Crystal, Space group, Theory, Film k at 193 nm, Optical constant n of the film at a wavelength of 193 nm
rhombohedral BiScCl6, No. 146, "r2SCAN with the gap of HSE06, with independent particles", 1.17, 2.18
Tl2SnCl6, Fm-3m, "r2SCAN with the gap of HSE06, with independent particles", 0.60, 2.94